r²SCAN predicts that the LiIr₃O₈ (201) surface (C2/m, monoclinic) has a work function of 6.64 eV.

GGA-PBEsol gives EuZnIn (Imm2, orthorhombic) an a of 4.741 angstrom, a lattice parameter b of 7.498 angstrom, a c of 8.037 angstrom, a mass density of 7.723 g/cm^3, a mean NN distance of 2.903 angstrom and a shortest In–X distance (X in the first shell) of 2.738 angstrom.

r2SCAN+rVV10 predicts that a CaZnF₄ (001)/TlAlF₄ (001) stack has an ideal work of separation of 0.19 J m⁻², a shortest interatomic distance across the interface of 3.06 angstrom and a potential step due to the interface dipole of 0.43 eV.

r²SCAN predicts that ordered Cs₀.₅K₀.₅ReO₄ (R3̄m, rhombohedral) has a theoretical VBM–CBM gap of 4.87 eV.

rVV10 gives In2TiCl6 (C2/m) a frequency of the lowest Γ-point optical mode (negative values denote imaginary frequencies) of 10.93 cm-1.

r²SCAN gives Ca₂Bi₂O₇ (Imma, orthorhombic) a magnetic moment of 0.00 μ_B/atom.

r²SCAN predicts that CaRu₂GeAs (I4mm, tetragonal) has an average imaginary part of the interband relative permittivity (800–2500 nm) of 15.

r²SCAN predicts that La₂RhAuZn (P2₁/m, monoclinic) has an interband imaginary permittivity ε″ at 0.5 eV of 97, an interband imaginary permittivity ε″ at 0.75 eV of 53, an interband imaginary permittivity ε″ at 1 eV of 37, an interband imaginary permittivity ε″ at 1.25 eV of 25, an interband imaginary permittivity ε″ at 1.5 eV of 21 and an interband imaginary permittivity ε″ at 2 eV of 15.

HSE predicts that MgBeGe₂AsP₃ (P1, triclinic) (remark: doubtful: it includes the strain energy of another functional's geometry) has a ΔH_mix relative to MgBeGe₂P₄ (I4̄) and MgBeGe₂As₄ (I4̄) of 3.033 meV atom⁻¹.

r²SCAN gives ilmenite-type zinc metastannate (R3̄, rhombohedral) a relative change in cell parameter a (%) for a relative volume change of 1% of 0.25 and a % change in c per 1% change in cell volume of 0.51.

r2SCAN+U predicts that TmNiO₃ (thulium nickelate) (P2₁/c, monoclinic) has an effective mass of electrons of 1.40 m_e.

BLYP predicts that hcp ruthenium has a longitudinal elastic wave velocity of 6.48 km s⁻¹, a vT of 3.75 km s⁻¹ and a Debye temperature θD of 509 K. Experiment gives Ru (P63/mmc) a longitudinal speed of sound of 6530 m/s (hcp, 293 K), a transverse speed of sound of 3740 m/s (hcp) and a Debye temperature of 600 K (0 K).

PBE0 predicts that Ba₄OF₆ (P4₂/nmc, tetragonal) has a magnetic moment of 0.00 μ_B/atom.

HSE predicts that Sr₅Bi₂O₂ (Ima2, orthorhombic) has a ΔEf of -1.81 eV/atom.

r²SCAN gives CaTm3Mn4C4 (P-4m2) a ΔEf of -0.29 eV/atom.

r2SCAN shifted to the HSE06 gap predicts that T-gadolinium tantalate has a direct absorption onset at α = 1 μm⁻¹ of 6.40 eV, a theoretical absorption edge offset above Eg of 0.22 eV, a direct absorption onset at α = 10 μm⁻¹ of 6.48 eV, a direct absorption coefficient at 589 nm of 0.00 per μm and a theoretical maximum power conversion efficiency of a 0.5 μm thick solar cell from direct absorption of 0.0 %.